Computed values

Within AMSET without the carriers' screening of phonons (r2SCAN's bands fitted to HSE06's, with spin-orbit coupling), AlSb [F-43m] is found to have a Seebeck coefficient with 10¹⁹ holes per cm³ at 600 K by AMSET of 346 μV/K, a rate at which polar phonons scatter holes in the pure crystal at 600 K of 21.4 per ps, a share of polar phonons in the pure crystal's scattering of holes at 600 K of 81 % and a conductivity with 10¹⁹ holes per cm³ at 600 K by AMSET of 151 S/cm.
Within AMSET without the carriers' screening of phonons (r2SCAN's bands fitted to HSE06's, with spin-orbit coupling), PoSe2 [C2/m] is found to have a Seebeck coefficient with 10¹⁹ holes per cm³ at 600 K by AMSET of 418 μV/K, a rate at which polar phonons scatter holes in the pure crystal at 600 K of 99.8 per ps and a share of polar phonons in the pure crystal's scattering of holes at 600 K of 74 %.